Calculated properties

Ge(110) (Fd-3m) on top of La2TiO5(001) (Pnma)
functional: r²SCAN+rVV10 with HSE06 band edges
valence offset (film less substrate): 3.45 eV
conduction offset (film less substrate): -0.97 eV

AlWO4(20-1) (C2/m) on top of CuInS2(101) (I-42d)
functional: r²SCAN+rVV10 with HSE06 band edges
valence offset (film less substrate): -1.16 eV
conduction offset (film less substrate): -0.0139 eV

PbZrO3(001) (Pbam) on top of BaTiO3(11-20) (R3m)
functional: r²SCAN+rVV10 with HSE06 band edges
valence offset (film less substrate): 1.91 eV
conduction offset (film less substrate): 1.78 eV

MgF2(110) (P4_2/mnm) on top of In4Sn3O12(01-1) (P-1)
functional: r²SCAN+rVV10 with HSE06 band edges
valence offset (film less substrate): -2.66 eV
conduction offset (film less substrate): 4.19 eV

MgF2(110) (P4_2/mnm) on top of SrAu2O4(112) (I4_1/a)
functional: r²SCAN+rVV10 with HSE06 band edges
valence offset (film less substrate): -3.34 eV
conduction offset (film less substrate): 3.16 eV

ThO2(111) (Fm-3m) on top of BaF2(111) (Fm-3m)
functional: r²SCAN+rVV10 with HSE06 band edges
valence offset (film less substrate): 2.56 eV
conduction offset (film less substrate): -0.244 eV

ZrO2(111) (Fm-3m) on top of BN(0001) (P6_3/mmc)
functional: r²SCAN+rVV10 with HSE06 band edges
valence offset (film less substrate): -1.47 eV
conduction offset (film less substrate): -1.99 eV

AlSb(110) (F-43m) on top of PbTi3O7(100) (P2_1/m)
functional: r²SCAN+rVV10 with HSE06 band edges
valence offset (film less substrate): 1.69 eV
conduction offset (film less substrate): -0.0430 eV